First-principles data

With r2SCAN+U+rVV10, we obtain for CH2CoO3 (R-3) a shear modulus of 16.3 GPa, a Young's modulus of 39.6 GPa, a Poisson ratio of 0.22, a density of 2.70 g/cm³, a hydrostatic bulk modulus of 23.0 GPa and a universal anisotropy index of 0.28. Calculations on Ni2PtB (Pnma) with DFT (r2SCAN) yield a shear modulus of 69 GPa and a Young's modulus of 190 GPa.